Simulation summary

Compound & Method & Remark & Electronic term of the EO tensor element r$_{33}$ [pm/V] & Electronic term of the EO tensor element r$_{22}$ [pm/V] & Electronic term of the EO tensor element r$_{13}$ [pm/V] & Electronic term of the EO tensor element r$_{51}$ [pm/V] \\
\hline
LiNbO3-type zinc metagermanate & DFT (r2SCAN) & signs depend on the cell's orientation & 0.04 & -0.09 & -0.16 & -0.17 \\